Computed values

CsNa2Cu2Cl6 (space group P-1) was studied in r²SCAN+rVV10, where its heat of formation equals -1.48 eV per atom. Within r²SCAN+U+rVV10 shifted to the HSE06 gap, KYCrCl6 (space group C2/c) is found to have an energy at which direct absorption first reaches 1 per micrometre of 3.36 eV, a theoretical absorption onset relative to the band gap of 0.06 eV, an energy at which direct absorption first reaches 10 per micrometre of 6.31 eV, a direct-transition absorption coefficient α(589 nm) of 0.00 per μm and a photovoltaic efficiency limit of a 0.5 μm film from direct optical transitions of 0.3 %. Within r²SCAN with HSE06 band edges, S on F's site in KCaF3 (space group Pnma) (site 8d at 0.21 0.54 0.71) (remark: further charges may be stable) is found to have an ε(2+/3+) − E_v of 2.37 eV, an E_c − ε(2+/3+) of 6.60 eV, an ε(1+/2+) − E_v of 2.71 eV, an E_c − ε(1+/2+) of 6.25 eV, an ε(0/1+) − E_v of 3.45 eV and an E_c − ε(0/1+) of 5.51 eV. Within DFT (r2SCAN), Y2AgIn3 (space group P3m1) is found to have a silver electric field gradient (V_zz) of 4.00 ×10²¹ V/m² and an EFG asymmetry (Ag) of 0.00.